Calculated properties

CdCl2 (space group R-3m)
functional: r2SCAN+D3(BJ)
conventional cell volume (hexagonal axes, 9 atoms): 222.6 Å³

MgGe2O5 (space group Pbam)
functional: rigid-ion Morse (force field)
conventional cell volume: 331.9 Å³
number of formula units Z: 4

Li2NbO6P (space group R-3)
functional: PBEsol
conventional cell volume (hexagonal axes, Z = 3): 266.2 Å³

C2CaTl2 (space group P-3m1)
functional: rev-vdW-DF2
conventional cell volume: 89.83 Å³
number of atoms in the cell: 5

Sb3As (space group R3m)
functional: PET-OMat-S (machine-learned potential)
conventional cell volume (hexagonal axes): 353.6 Å³
number of formula units Z: 3

K2MoO4 (space group C2/m)
functional: r2SCAN
conventional cell volume (Z = 4): 506.2 Å³

C6H2O2N2Cl2 (space group P-1)
functional: r2SCAN+rVV10
conventional cell volume (Z = 2): 360.9 Å³

Ca2N2S (space group C2/c)
functional: r2SCAN
conventional cell volume: 349.7 Å³
number of formula units Z: 4